{"formula": "K2BaSbF", "sg": "P4/mmm", "xc": "r²SCAN+rVV10", "cell volume V [Å³]": 148.9, "number of atoms in the cell": 5}
{"formula": "AgTeF5", "sg": "No. 15", "xc": "r2SCAN meta-GGA", "unit cell volume [Å³]": 499.8, "number of atoms in the cell": 28, "volume per atom [Å³]": 17.85}
{"formula": "MgO", "sg": "F-43m", "xc": "PET-OMat-S (machine-learned potential)", "conventional cell volume [Å³]": 98.31, "number of atoms in the cell": 8}
{"formula": "InBAl2Sb2As2", "sg": "No. 25", "xc": "MACE-MPA-0 (machine-learned potential)", "unit cell volume (8 atoms) [Å³]": 199.4}
{"formula": "Ta2Pd4Au3", "sg": "No. 12", "xc": "DFT (PBEsol)", "volume of the conventional unit cell (18 atoms) [Å³]": 281.9}
{"formula": "Ce3ZrO8", "sg": "No. 15", "xc": "DFT (PBEsol)", "unit-cell volume (48 atoms) [Å³]": 607.8}
{"formula": "B2 TiCo", "sg": "No. 221", "xc": "DFT-LDA", "remark": "doubtful", "volume of the unit cell (Z = 1) [Å³]": 24.48}
{"formula": "15R-zinc(II) sulfide", "xc": "DFT (PBEsol)", "conventional cell volume (hexagonal axes, Z = 15) [Å³]": 576.5}
{"formula": "Sr6AsP2At3", "sg": "No. 12", "xc": "r2SCAN meta-GGA", "volume of the unit cell [Å³]": 877.3, "number of atoms in the cell": 24}
{"formula": "Cd4HgSe5", "sg": "No. 8", "xc": "DFT (PBEsol)", "unit-cell volume (20 atoms) [Å³]": 567.8}
{"formula": "TaBe2", "sg": "Fd-3m", "xc": "r2SCAN meta-GGA", "unit cell volume [Å³]": 275.8, "number of atoms in the cell": 24}
{"formula": "Y2NI2F", "sg": "Pccm", "xc": "vdW-DF3-opt2", "unit cell volume [Å³]": 287.2, "number of formula units Z": 2}
{"formula": "perite (PbBiO2Cl)", "xc": "PET-MAD-S 1.6 (machine-learned potential)", "unit cell volume [Å³]": 395.8, "number of formula units Z": 4}
{"formula": "Ca4B2O6BrCl", "sg": "No. 156", "xc": "MACE-MPA-0+D3(BJ) (machine-learned potential)", "unit cell volume (14 atoms) [Å³]": 215.3}
{"formula": "BaPdSbF", "sg": "No. 129", "xc": "r²SCAN+rVV10", "unit cell volume [Å³]": 184.6, "number of formula units Z": 2, "volume per atom [Å³]": 23.07}
{"formula": "Ba8PbZn15O24", "sg": "No. 42", "xc": "r²SCANh", "unit cell volume [Å³]": 2611, "number of atoms in the cell": 192}